DFT results

crystal & symmetry & method & remark & result \\
\hline
rock-salt stannous selenide & #225 & r2SCAN+rVV10 & - & volume of the conventional unit cell (Z = 4) 214.2 Å³; volume per atom 26.78 Å³ \\
TaCl3 & C2/m & BLYP & it relaxed far from the starting structure & volume of the unit cell 699.2 Å³; number of formula units Z 4 \\
orthorhombic HfN$_4$Zr$_3$ & #47 & PET-OMAD-S (machine-learned potential) & - & cell volume 93.39 Å³; number of atoms in the cell 8; volume per atom 11.67 Å³ \\
FrCdCl3 & Pm-3m & PET-MAD-S 1.6 (machine-learned potential) & - & unit cell volume (Z = 1) 146.0 Å³ \\
Ge2SnS2Se & P3m1 & HSE06 & doubtful: it relaxed to a cell whose proportions differ from the given one's by over 8% & volume of the conventional unit cell 140.8 Å³; number of atoms in the cell 6; volume per atom 23.47 Å³ \\
hcp elemental ruthenium & #194 & PBEsol & - & unit cell volume (2 atoms) 26.46 Å³ \\
L12 MnNi3 & Pm-3m & OFR2 & - & unit cell volume 43.60 Å³; number of atoms in the cell 4; volume per atom 10.90 Å³ \\
cubic Ca$_3$NbO$_4$ & #221 & PET-OMat-S (machine-learned potential) & - & cell volume V (Z = 1) 106.8 Å³ \\
TaSbF & P3m1 & rev-vdW-DF2 & - & volume of the unit cell (Z = 1) 57.27 Å³; volume per atom 19.09 Å³ \\
orthorhombic NbO$_4$W & #65 & PBE & - & volume of the unit cell 139.0 Å³; number of atoms in the cell 12 \\
tetragonal HfO$_4$Sn & #141 & LAK & - & unit cell volume (Z = 4) 314.2 Å³ \\
monoclinic O$_2$RbSb & #15 & MACE-MPA-0 (machine-learned potential) & - & volume of the unit cell (16 atoms) 356.2 Å³ \\
tetragonal AsIn$_7$Sb$_6$ & #119 & PET-OMAD-S (machine-learned potential) & - & volume of the conventional unit cell (Z = 2) 942.6 Å³; volume per atom 33.66 Å³ \\
rhombohedral O$_6$UW & #148 & r2SCAN & - & unit-cell volume (hexagonal axes, Z = 3) 356.6 Å³ \\
Mn2RuAl3 & P4/mmm & PBEsol & - & unit cell volume (6 atoms) 76.73 Å³; volume per atom 12.79 Å³ \\
monoclinic AlAs$_2$GaIn$_2$Sb$_2$ & #8 & PET-OMAD-S (machine-learned potential) & - & unit cell volume 455.0 Å³; number of formula units Z 2 \\